Ca6PdPt2 (Immm) was studied in DFT (r2SCAN), where its energy above hull (E$_{hull}$) equals 39 meV/atom, its cohesive energy per atom equals 3.80 eV/atom, its DOS(E$_{F}$) equals 0.26 per eV per atom, its bare linear specific-heat coefficient γ$_{b}$ equals 5.49 mJ/(mol K²), its mass density equals 4.82 g/cm3 and its ΔH$_{f}$ (incl. SOC) equals -0.673 eV/atom.

Within r2SCAN+rVV10, CsThSe2 (P63/mmc) is found to have an energy above hull (E$_{hull}$) of 31 meV/atom, a cohesive energy per atom of 4.91 eV/atom, a DOS(E$_{F}$) of 0.68 per eV per atom, a bare linear specific-heat coefficient γ$_{b}$ of 6.44 mJ/(mol K²), a mass density of 6.56 g/cm3 and a ΔH$_{f}$ (incl. SOC) of -1.777 eV/atom.

Within DFT (r2SCAN), the titanium copper indium carbide Ti$_{4}$CuInC$_{2}$ (P-6m2) is found to have an energy above hull (E$_{hull}$) of 90 meV/atom, a cohesive energy per atom of 5.65 eV/atom, a DOS(E$_{F}$) of 0.50 per eV per atom, a bare linear specific-heat coefficient γ$_{b}$ of 9.44 mJ/(mol K²) and a mass density of 5.85 g/cm3.

Within DFT (r2SCAN), NiPt2 (I4/mmm) is found to have an energy above hull (E$_{hull}$) of 0.0 meV/atom, a cohesive energy per atom of 5.46 eV/atom, a DOS(E$_{F}$) of 0.75 per eV per atom, a bare linear specific-heat coefficient γ$_{b}$ of 5.31 mJ/(mol K²), a mass density of 17.91 g/cm3 and a ΔH$_{f}$ (incl. SOC) of -0.111 eV/atom.